Simulation summary

Crystal	Symmetry	Functional	Remark	Result
orthorhombic Ni₂BiVO₆	Cmcm	PBE+U	-	cell volume V (Z = 4) 539.2 Å³
LaAsP4	P21/m	r2SCAN+rVV10	-	cell volume V 272.0 Å³; number of atoms in the cell 12
chalcopyrite lithium indium disulfide	-	PET-OMat-S (machine-learned potential)	-	cell volume V (Z = 4) 373.3 Å³
WC-type rhenium monocarbide	-	r²SCAN	-	cell volume V 19.96 Å³; number of formula units Z 1; volume per atom 9.980 Å³
tetragonal MgAlCH	P4/mmm	SevenNet-0 (machine-learned potential)	doubtful: it relaxed to a cell whose proportions differ from the given one's by over 8%	cell volume V (Z = 1) 38.37 Å³; volume per atom 9.591 Å³
hexagonal ordered Rb₂NaP₀.₅As₀.₅	P6̄m2	PBEsol	-	cell volume V (8 atoms) 272.1 Å³
rhombohedral MoNi₂Si₃	R3m	r²SCAN	-	cell volume V (hexagonal axes) 245.2 Å³; number of formula units Z 3
Mn2ClI5	Amm2	rev-vdW-DF2	-	cell volume V (16 atoms) 515.1 Å³; volume per atom 32.19 Å³
monoclinic Rb₂In₂As₂O	C2/m	r²SCAN	-	cell volume V (14 atoms) 389.1 Å³; volume per atom 27.79 Å³
Nb2PtPd	P4/mmm	r2SCAN-L	-	cell volume V (4 atoms) 65.42 Å³
orthorhombic disilver sulfide (Ag₂S)	P2₁2₁2₁	r²SCAN	-	cell volume V (Z = 4) 219.5 Å³; volume per atom 18.29 Å³
Tl2PbI4	C2/m	AM05	-	cell volume V 610.5 Å³; number of atoms in the cell 14
orthorhombic LaLu₃S₄F₄	Imm2	r2SCAN-L	-	cell volume V 404.1 Å³; number of atoms in the cell 24
C	Ia-3	SCC-DFTB+LJ (tight binding)	-	cell volume V (16 atoms) 90.83 Å³
orthorhombic Pd₅Al₃	Pbam	PBEsol	-	cell volume V 225.8 Å³; number of formula units Z 2
tetragonal IrPd₃Cu₄	P4/mmm	MACE-MPA-0 (machine-learned potential)	-	cell volume V (Z = 1) 109.3 Å³